DFT results

PET-MAD-S 1.6 (machine-learned potential) predicts that TaMo₂N₃ [P6₃/mmc, hexagonal] has a unit cell volume (12 atoms) of 123.3 Å³ and a volume per atom of 10.28 Å³. DFT (PBEsol) predicts that Ga3BNAs3 [Cm] has a unit cell volume of 279.8 Å³, a number of formula units Z of 2 and a volume per atom of 17.49 Å³. r2SCAN meta-GGA predicts that V2WO8 [Cm] has a unit cell volume (22 atoms) of 285.6 Å³ and a volume per atom of 12.98 Å³. r2SCAN meta-GGA gives Li18CaMg2Hf6Zr6N24 [P-3m1] a unit cell volume (Z = 1) of 593.4 Å³ and a volume per atom of 10.41 Å³.